Q: What does r2SCAN give for Mg2Ni9Ga8 in I4/m?
A: The unit-cell volume is 482.2 Å³, the number of atoms in the cell is 38 and the volume per atom is 12.69 Å³.